Ni2AgGa2 (P4/mbm)
functional: r2SCAN
Ni-site V_zz: 0.42 ×10²¹ V/m²
EFG asymmetry parameter η at the Ni site: 0.59
magnitude of the Ni quadrupole coupling constant: 1.65 MHz
position of the highest-frequency peak in the nickel NQR spectrum: 0.871 MHz
Ag-site V_zz: 4.13 ×10²¹ V/m²
EFG asymmetry parameter η at the Ag site: 0.00